r2SCAN+rVV10 gives BaSrZnTe₃ (Pnma) a unit cell volume of 818.6 Å³ and a number of atoms in the cell of 24.
PBE gives SiGe₁₁ (P3m1) a unit cell volume of 282.6 Å³ and a number of atoms in the cell of 12.
AM05 gives SrCuAl₃ (Fmm2) a unit cell volume of 397.6 Å³, a number of atoms in the cell of 20 and a volume per atom of 19.88 Å³.
PBEsol predicts that MgHfNi4 (F-43m) has a unit cell volume (Z = 4) of 308.1 Å³.
r2SCAN+rVV10 predicts that BaGeN₂ (P4/nmm) has a unit cell volume (Z = 2) of 122.3 Å³ and a volume per atom of 15.29 Å³.
r2SCAN predicts that ZrTiN₂ (P4/mmm) has a unit cell volume of 43.68 Å³ and a number of formula units Z of 1.
PBE predicts that MnNi2In (Fm-3m) has a unit cell volume of 222.6 Å³, a number of formula units Z of 4 and a volume per atom of 13.91 Å³.
LDA gives CaZn₅ (P6/mmm) a unit cell volume (6 atoms) of 94.31 Å³.